Computed values

Formula & Space group & Theory & Unit cell volume [Å³] & Number of atoms in the cell \\
\hline
SrRu₂Ga₅ & Immm & HISS & 294.6 & 16 \\